{"formula": "CrVB", "sg": "Ima2", "xc": "optB88-vdW", "formation energy [eV/atom]": -0.45}
{"formula": "La2Pd4AuGe3", "sg": "P-4m2", "xc": "r²SCAN", "formation energy [eV/atom]": -0.81}
{"formula": "Mn4MgDy3Si4", "sg": "P4mm", "xc": "r²SCAN", "formation energy [eV/atom]": -0.56}
{"formula": "AlCaNO", "sg": "Pmc21", "xc": "RPA@r2SCAN", "formation energy [eV/atom]": -2.21}
{"formula": "TiLi2NaCl6", "sg": "P1", "xc": "r2SCAN+U", "formation energy [eV/atom]": -1.99}
{"formula": "Ba2OTe", "sg": "P4/nmm", "xc": "SCAN", "remark": "doubtful: it includes the strain energy of another functional's geometry", "formation energy [eV/atom]": -2.49}
{"formula": "La2CuO4", "sg": "Cmce", "xc": "r²SCAN", "formation energy [eV/atom]": -2.85}
{"formula": "CdAg2GeS2Te2", "sg": "Fmm2", "xc": "LDA", "remark": "doubtful: it includes the strain energy of another functional's geometry", "formation energy [eV/atom]": -0.18}
{"formula": "TiHfGe", "sg": "P4/nmm", "xc": "rSCAN", "remark": "doubtful: it includes the strain energy of another functional's geometry", "formation energy [eV/atom]": -0.74}
{"formula": "CaCoS2O8", "sg": "C2/m", "xc": "PBEsol", "formation energy [eV/atom]": -1.73}
{"formula": "Bi2Ba3Na3As", "sg": "P-62m", "xc": "r2SCAN+rVV10", "formation energy [eV/atom]": -0.99}
{"formula": "NbScO4", "sg": "P21212", "xc": "WC", "remark": "doubtful: it includes the strain energy of another functional's geometry", "formation energy [eV/atom]": -3.20}
{"formula": "Cr4Gd3LaO12", "sg": "Pm", "xc": "r2SCAN+U", "formation energy [eV/atom]": -3.17}
{"formula": "BeSe0.108Te0.892", "sg": "F-43m", "case": "statistically disordered mixed crystal", "xc": "r²SCAN", "formation energy [eV/atom]": -0.50}
{"formula": "CdCu2Y2", "sg": "Immm", "xc": "PET-OMat-S (machine-learned potential)", "formation energy [eV/atom]": -0.29}
{"formula": "winstanleyite (TiTe3O8)", "xc": "HSE06+D3", "formation energy [eV/atom]": -1.56}